Crystal	Symmetry	Functional	Partial DOS of Ru 4d states at E_F per eV and Ru atom	Partial DOS of Pt 5d states at E_F per eV and Pt atom
RuPt₄	I4/m	r²SCAN	1.86	0.99